Calculated properties

Within r²SCAN, triclinic Ag1 F6 Si1 (space group No. 2) is found to have a valence band edge splitting ΔEv between spin channels of 0.32 eV and a conduction band edge splitting ΔEc between spin channels of 4.85 eV.